We ran HSE on Sr2GeS4 [Ama2] and found that its calculated energy gap is 3.75 eV.
We ran GGA-PBEsol on VNi3Se4 [P-42m] (+2% biaxial strain in the (001) plane, other dimensions held) and found that its average DOS within approximately ±0.2 eV of the Fermi level is 1.031 states/eV per atom, its E_strained − E_unstrained is 4.569 meV atom⁻¹ and its ⟨σ∥⟩ (tension positive) is 1.850 GPa.
We ran r²SCAN on a learned potential's paths on migration of the Sc vacancy in antiperovskite Sc3SnC (path: the easiest) and found that its migration barrier Em is 1.83 eV.
When BeSnN2 [Pna21] (at 300 K) is calculated with r²SCAN, the lattice thermal conductivity along the a axis is 17 W/(m K), the κ_lat (b axis) is 22 W/(m K) and the c-axis lattice thermal conductivity is 22 W/(m K).